formula  space group  case  method  remark  surface energy γ [J m⁻²]
C5A3 (Ca₅Al₆O₁₄)  -  (021) face  r²SCAN  perhaps lowered by a distortion  1.36
rhombohedral Gd₆BiO₁₂ (21-34) surface  R-3  top layer GdO₃, then Gd₄BiO₆  r²SCAN  -  1.16
TaSb3O7  P1  (011) surface  r²SCAN+rVV10  -  0.45
cubic RhAsS (110) surface  P2₁3  thickness t = 4.1 Å  r²SCAN  -  1.47